First-principles data

crystal	space group	system	functional	band gap of the bands used, in HSE06 with spin-orbit coupling [eV]
CsICl2	R-3m	temperature: 300, bands: hse06, carriers: holes, doping: 19	r2SCAN's bands fitted to HSE06's (with spin-orbit coupling)	3.17